Calculated properties

Q: What does DFT-r2SCAN give for Co$_{5}$H [#87]?
A: The volume is 9.4 Å³/atom.

Q: What does DFT (LDA) give for HgAlGaS$_{4}$ [#82]?
A: The bulk modulus is 46 GPa.

Task: estimate the r²SCAN linear response, Monte Carlo result for KRuF$_{4}$ [#63].
Answer: Néel temperature by linear response 40 K

Task: estimate the rev-vdW-DF2 result for B$_{2}$PSb [#160].
Answer: lowest optical phonon at the zone centre (negative if imaginary) 149.9 cm⁻¹